Computed values

Compound & Symmetry & Method & Result \\
\hline
TcSrBr₆ & C2/m, monoclinic & r2SCAN+rVV10 shifted to the HSE06 gap & static refractive index n(0) 2.14; high-frequency dielectric constant 4.58; refractive index at 589 nm 2.33; long-wavelength birefringence 0.023; birefringence at a wavelength of 589 nm 0.062; photon energy hν at the 1 per micron onset of direct absorption 2.66 eV \\
Ni₂Mg₂Ca₅ & Cmce, orthorhombic & DFT (r2SCAN) & reflectivity at 450 nm 55 %; reflectivity at 550 nm 57 %; reflectivity at 633 nm 63 %; reflectivity at 650 nm 63 % \\